{"compound": "Mg₂Rh₂Al", "space_group": "P4/mbm", "method": "r²SCAN", "interband ε2 (3 eV)": 15, "interband ε2 (5 eV)": 7.7}
{"compound": "amorphous Al2O3", "system": "V on Al's site, mean over sites", "method": "HSE", "remark": "this method missed its lab check; a learned potential made the glass; often inside a band", "vertical level above valence band (charge +1 to +2) [eV]": -0.16, "vertical level below conduction band (charge +1 to +2) [eV]": 5.65, "vertical level above valence band (charge 0 to -1) [eV]": 6.09, "vertical level below conduction band (charge 0 to -1) [eV]": -0.64}
{"compound": "Sc₆Te₃Se₂S", "space_group": "C2/m", "method": "r²SCAN", "elastic constant (C46) [GPa]": 13.1}
{"compound": "Y₃Rh₉Sn₃P₂", "space_group": "P6̄2m", "method": "r²SCAN", "mean Bader charge (Y) [e]": 1.75, "mean Bader charge (Rh) [e]": -0.67, "mean Bader charge (Sn) [e]": 0.48, "mean Bader charge (P) [e]": -0.34}
{"compound": "amorphous Hf0.7Sc0.3O1.85 on GaN", "method": "r2SCAN with hybrid band edges", "remark": "a learned potential made the glass", "hole barrier [eV]": 1.112}
{"compound": "Y₈GeTe₄Se₃", "space_group": "R3̄m", "method": "r2SCAN+rVV10", "nearest neighbours (Y–Ge) [Å]": 2.81, "nearest neighbours (Y–Se) [Å]": 2.85, "nearest neighbours (Y–Te) [Å]": 3.11}
{"compound": "Ba₂BiF₈", "space_group": "Imm2", "method": "r²SCAN", "rms displacement along one axis at 0 K (Ba) [Å]": 0.038, "rms displacement along one axis at 0 K (Bi) [Å]": 0.036, "rms displacement along one axis at 0 K (F) [Å]": 0.070}
{"compound": "La₂Ni₂Ag", "space_group": "Cmmm", "method": "r²SCAN", "elastic constant (C11) [GPa]": 86.8, "elastic constant (C12) [GPa]": 54.2, "elastic constant (C13) [GPa]": 55.0, "elastic constant (C22) [GPa]": 89.3, "elastic constant (C23) [GPa]": 44.7, "elastic constant (C33) [GPa]": 96.6}
{"compound": "CoPt2Al4", "space_group": "R-3m", "method": "r²SCAN", "mean Bader charge (Co) [e]": -0.72, "mean Bader charge (Pt) [e]": -3.77, "mean Bader charge (Al) [e]": 2.06}
{"compound": "NiHfCl6", "space_group": "P-31c", "method": "HSE", "calculated least direct gap [eV]": 4.56, "calculated band gap with spin-orbit coupling [eV]": 4.55}
{"compound": "RbAgNdCl₅", "space_group": "C2/c", "method": "r2SCAN+rVV10", "remark": "4f levels left out", "energy above hull [meV/atom]": 93, "density [g/cm³]": 3.43}
{"compound": "Li₃Mn(CO₃)₃", "space_group": "Ama2", "method": "r2SCAN+U", "remark": "the magnetic order is undecided", "largest atomic moment [μB]": 3.40, "magnetisation [T]": 0.28, "lead of parallel spins over the best other order [meV per magnetic atom]": 0.0}